DFT results

With HSE06 with spin–orbit coupling, we obtain for n-type conduction in Li2SnSe3 (Cc) a maximum power factor divided by relaxation time at 300 K with a Seebeck coefficient magnitude of at least 100 μV/K of 2.5 ×10¹⁰ W/(m K² s) and a maximum power factor divided by relaxation time at 600 K with a Seebeck coefficient magnitude of at least 100 μV/K of 14 ×10¹⁰ W/(m K² s). With HSE06 with spin–orbit coupling, we obtain for electrons in Pt3Bi2Se2 (I213) a largest ratio of power factor to scattering time at 300 K of 0.69 ×10¹⁰ W/(m K² s), a largest ratio of power factor to scattering time at 600 K of 1.6 ×10¹⁰ W/(m K² s) and a largest ratio of power factor to scattering time at 900 K of 1.9 ×10¹⁰ W/(m K² s).